Computed values

compound  space group  case  functional  remark  result
orthorhombic calcium vanadium oxide CaV2O5  Pmmn, no. 59  -  r²SCAN+U  -  principal EFG component Vzz at the Ca site -2.93 ×10²¹ V/m²; EFG asymmetry parameter η at the Ca site 0.18; Ca quadrupolar coupling constant CQ (absolute value) 2.89 MHz; highest ν_NQR(Ca) 0.618 MHz; principal EFG component Vzz at the V site 8.92 ×10²¹ V/m²; EFG asymmetry parameter η at the V site 0.37
AlP(001) with a TiRh3 overlayer  -  -  r²SCAN with HSE06 band edges  this method failed its lab check  Schottky barrier height for electrons 0.70 eV; Schottky barrier height for holes 1.55 eV
tetragonal Cu2YLaO2Se2  P4mm, no. 99  conduction-band electrons  r²SCAN with spin–orbit coupling  -  Seebeck coefficient (1e+18 cm⁻³ doping, 600 K) -460 μV K⁻¹; Seebeck coefficient (1e+19 cm⁻³ doping, 600 K) -270 μV K⁻¹; Seebeck coefficient (1e+20 cm⁻³ doping, 600 K) -135 μV K⁻¹; Seebeck coefficient (1e+21 cm⁻³ doping, 600 K) -90 μV K⁻¹
YAuAl  Pnma  -  DFT (r2SCAN)  -  elastic constant C44 71.6 GPa; elastic constant C55 44.2 GPa; elastic constant C66 46.3 GPa
Au8AlGe2  Immm  -  DFT (r2SCAN)  -  enthalpy of formation 0.0 eV per atom
CrVO4-type InPO4  -  -  DFT (r2SCAN)  -  m*h,a 1.1 m0; mh* along c 2.0 m0; hole mass along the b-axis 2.5 m0
Li4CoIrO6  C2  -  r²SCAN+U  -  convex hull distance ΔE_hull 24 meV/atom; ρ 6.02 g/cm^3; ΔHf (incl. SOC) -1.706 eV per atom
tetragonal CuAg2PS4  I-4, no. 82  -  rSCAN  -  effective mass of electrons 0.23 m0
CsNiIrF6  Imma  -  hybrid DFT (HSE06)  -  highest Ni on-site moment magnitude within atom-centered spheres 1.75 μB
tetragonal TiHfGe2SbTe  P4/nmm, no. 129  -  r²SCAN+rVV10, for its lowest face  -  surface energy 0.36 J/m^2; work function Φ 5.04 eV
hexagonal Ta-Mo compound Ta4Mo3  P6/mmm, no. 191  -  SevenNet-l3i5 (machine-learned potential)  -  frequency of the lowest Γ-point optical mode (negative values denote imaginary frequencies) 80.62 1/cm
Hg4TeSe2S  I-42m  -  r²SCAN+rVV10  -  elastic constant C13 43.8 GPa; elastic constant C33 60.9 GPa; elastic constant C44 19.8 GPa; elastic constant C66 18.3 GPa